{"formula": "TlPbBr3", "sg": "Pm-3m", "xc": "DFT (PBEsol)", "cell volume (Z = 1) [Å³]": 197.6, "volume per atom [Å³]": 39.52}
{"formula": "Ni₅FeP", "sg": "P4/mmm, #123", "xc": "r2SCAN meta-GGA", "unit cell volume (7 atoms) [Å³]": 78.47}
{"formula": "Zn₃SSeTe", "sg": "P3m1, #156", "xc": "MACE-MPA-0 (machine-learned potential)", "volume of the conventional unit cell (Z = 1) [Å³]": 146.9}
{"formula": "Ga₃Ni₃Co₃ZrHf₂", "sg": "Imm2, #44", "xc": "r2SCAN meta-GGA", "remark": "doubtful", "unit cell volume (24 atoms) [Å³]": 333.3}